r2SCAN+rVV10 predicts that the 1T'-MoTe2(001)/MoO3(100) interface has a shortest distance across of 3.04 Å and an interface dipole of -1.99 eV.

r2SCAN gives FeIr2Ge4 in C2/m a resistivity times mean free path along worst axis of 57.3 ×10⁻¹⁶ Ω m².

r2SCAN gives Na3AgH4 in Pmn2_1 a volume of 14.9 Å³ per atom.

r2SCAN+U predicts that NiP3O9 in P-1 has a nearest neighbours (P–O) of 1.46 Å and a nearest neighbours (Ni–O) of 1.99 Å.

r2SCAN gives La8Rh3Pt2 in C2/m a resistivity times mean free path along worst axis of 41.9 ×10⁻¹⁶ Ω m².

LDA (VWN) gives the LaBi3(100) surface in I4/mmm (film thickness 11.8 Å) (remark: doubtful: it includes the strain energy of another functional's geometry) a surface energy of 0.76 J/m².

r2SCAN predicts that the CoNi3(010) surface in Pmmm (outermost layer CoNi, subsurface 2 Ni and, on the other side, outermost layer 2 Ni, subsurface CoNi) has a mean surface energy of 2.58 J/m² and a mean tensile surface stress averaged over directions of 1.7 N/m.

r2SCAN with spin–orbit coupling gives Al2Si2O5(OH)4 in Cc a valence spin splitting of 0.00 meV and a conduction spin splitting of 0.00 meV.